crystal & space group & functional & absorption of a small sphere in water (400 to 700 nm) [μm²/μm³] & absorption of a small sphere in water (700 to 1350 nm) [μm²/μm³] \\
\hline
La$_{2}$Cu$_{4}$Zn$_{5}$ & Fmmm, no. 69 & DFT (r2SCAN) & 19 & 5.2 \\
Ag$_{2}$SnAsS$_{4}$ & P1, no. 1 & DFT (r2SCAN) & 9.2 & 5.3 \\
W2Rh9Ga & P4/mmm & DFT (r2SCAN) & 6.1 & 2.4 \\
Ni$_{3}$Cu & P-6m2, no. 187 & DFT (r2SCAN) & 15 & 3.4 \\
LaMg2AgAu4 & R-3m & DFT (r2SCAN) & 19 & 4.4 \\
Pt$_{6}$AuZn$_{5}$ & Immm, no. 71 & DFT (r2SCAN) & 19 & 5.6 \\
La$_{2}$Ni$_{4}$Si$_{3}$P & P4mm, no. 99 & DFT (r2SCAN) & 18 & 9.7 \\
Ca$_{2}$SbO$_{2}$Se$_{2}$ & C2/m, no. 12 & DFT (r2SCAN) & 7.7 & 4.9 \\
Ag$_{2}$SbBr$_{6}$ & Pnnm, no. 58 & r2SCAN+rVV10 & 3.5 & 7.2 \\